First-principles data

a dielectric-dependent hybrid with spin–orbit coupling predicts that the Ba$_{0.5}$Pb$_{0.5}$Hf$_{0.5}$Ti$_{0.5}$O$_{3}$/Ba$_{0.5}$Sr$_{0.5}$Zr$_{0.75}$Sn$_{0.25}$O$_{3}$ heterojunction grown on Ba$_{0.5}$Pb$_{0.5}$Hf$_{0.5}$Ti$_{0.5}$O$_{3}$(001) has a valence band offset of Ba$_{0.5}$Pb$_{0.5}$Hf$_{0.5}$Ti$_{0.5}$O$_{3}$ with respect to Ba$_{0.5}$Sr$_{0.5}$Zr$_{0.75}$Sn$_{0.25}$O$_{3}$ of 1.06 eV, a calculated band gap E$_{g}$ of Ba$_{0.5}$Pb$_{0.5}$Hf$_{0.5}$Ti$_{0.5}$O$_{3}$ of 3.59 eV and a calculated band gap E$_{g}$ of Ba$_{0.5}$Sr$_{0.5}$Zr$_{0.75}$Sn$_{0.25}$O$_{3}$ of 6.13 eV.
DFT-r2SCAN predicts that Cs$_{5}$TlCl$_{6}$ [C2/m] has a r2SCAN band gap without spin-orbit coupling of 5.11 eV.
DFT-HSE06 predicts that Sc2Pt9Ga [P4/mmm] has an elastic stiffness constant C$_{33}$ of 314.2 GPa, an elastic stiffness constant C$_{44}$ of 103.9 GPa, a Poisson's ratio (Voigt–Reuss–Hill average) of 0.329, an aggregate compressional wave velocity V$_{P}$ of 4.460 km/s, a transverse sound velocity v$_{t}$ of the polycrystalline aggregate of 2.251 km/s and a Debye characteristic temperature from elastic data of 302.2 K.
N12-SX predicts that a (010)-oriented surface of CsBeBr$_{3}$ [Cmc2$_{1}$] (14.2 Å film) (remark: doubtful: the cells may differ in a second way, such as a distortion that only some of them made, so their differences needn't come from the stated change) has a calculated lowest direct band-gap energy E$_{dir}$ of 5.734 eV.
r2SCAN+D3(BJ)-ATM gives AgCd$_{2}$InS$_{4}$ [I-42m] (remark: doubtful) a relative permittivity ε$_{r}$ (electronic contribution, averaged over directions) of 5.980 and an orientationally averaged refractive index in the long-wavelength limit of 2.445.
DFT-HSE06 gives MgCd3S4 [P-43m] a calculated min. direct gap of 2.70 eV.
DFT-r2SCAN predicts that NiIr2 [P-3m1] has a Ni spin moment magnitude (with SOC) of 0.65 Bohr magnetons.
DFT-PBEsol gives a (110)-oriented surface of TiTa$_{2}$C$_{2}$ [C2/c] (8.8 Å film) a vacuum work function of 3.83 eV.
DFT-r2SCAN gives K$_{2}$Sn$_{2}$Si$_{2}$O$_{7}$ [P-3m1] (at 300 K) a cutoff frequency for 50% of the phonon heat transport of 63 cm-1 and a cutoff frequency for 90% of the phonon heat transport of 159 cm-1.
GFN1-xTB (tight binding) gives MoRu7 [Fmm2] a min. optical phonon freq. at Γ (imag. as negative) of 81.59 cm-1.
DFT-r2SCAN predicts that 2H-CaGe$_{2}$ has an atomic volume of 23.4 A^3/atom.
r2SCAN+U predicts that Tl2Cu3RuF12 [C2/m] has a site-resolved magnetic moment (Ru) of 1.19 Bohr magnetons.